First-principles data

SrCa2V2O8 (R-3)
functional: r²SCAN
CV,m at 50 K: 46 J/(mol K)
CV,m at 100 K: 117 J/(mol K)
CV,m at 200 K: 203 J/(mol K)
CV,m at 298 K: 246 J/(mol K)
CV,m at 600 K: 298 J/(mol K)
CV,m at 1000 K: 313 J/(mol K)

Ru3V2Ge (Cmmm)
functional: r²SCAN
energy above the hull (EAH): 32 meV/atom
cohesive energy (E_coh): 5.71 eV/atom
total DOS at the Fermi energy: 0.47 per eV per atom
bare linear specific-heat coefficient γb: 6.60 mJ/(mol K²)
D_calc: 9.85 g/cm³